Calculated properties

[r2SCAN+SOC] Mo2CGe (R3m, rhombohedral): cell volume V (hexagonal axes, 12 atoms) = 158.4 Å³
[DFT (r2SCAN)] sodium arsenide (Fm-3m, cubic): unit cell volume = 355.1 Å³, number of atoms in the cell = 16